Computed values

r2SCAN, harmonic, at constant volume gives Ta3Tc [P4/mmm] (element: Tc) a harmonic heat capacity at 298 K by r2SCAN of 94.8 J/(mol K).
PBEsol+DMFT gives ScTiCu₄Al₂(1 1 0) [No. 141] (4.3 Å thick film) an electronic heat capacity coefficient γ of 27.112 mJ/(mol K²).
PBEsol+DMFT predicts that YNbSi [No. 139] has an electronic heat capacity coefficient γ of 10.614 mJ/(mol K²).
r2SCAN predicts that YIr2Ge2 [I4/mmm] has an energy above hull of 12 meV/atom, a cohesive energy of 6.06 eV/atom, a states at Fermi level of 0.34 per eV per atom, an unenhanced Sommerfeld coefficient of 4.00 mJ/(mol K²), a density of 11.72 g/cm³ and a formation energy with spin-orbit coupling of -0.812 eV/atom.